First-principles data

formula  symmetry  system  method  work of adhesion to the MgO(001) surface from r2SCAN with the rVV10 van der Waals correction [J m⁻²]  Wad/W_coh with MgO(001) (r²SCAN+rVV10)  excess energy per unit area of the interface with MgO(001) (r²SCAN with rVV10 nonlocal correlation) [J m⁻²]
rhombohedral Mo3Te4  R-3  partner: MgO(001)  r²SCAN+rVV10  0.31  0.36  1.39